DFT results

Crystal  Space group  System  Functional  Remark  Result
film of Be on amorphous HfSiO4  -  -  r2SCAN with HSE06 band edges  a learned potential made the glass; doubtful  hole barrier 4.858 eV
monoclinic As4NbTa  #10  m/n superlattice, m = 1, n = 1  DFT-r2SCAN  -  energy of formation -0.58 eV/atom
Cu2HgSnSeS3  Cm  (11-1) surface, ending in Hg over S and, on the other side, ending in S over Cu  DFT-r2SCAN  -  mean surface energy 0.53 J/m²; mean tensile surface stress averaged over directions 0.7 N/m
hexagonal NRuW2(20-21) slab  #187  -  DFT-r2SCAN  -  surface energy 3.33 J/m2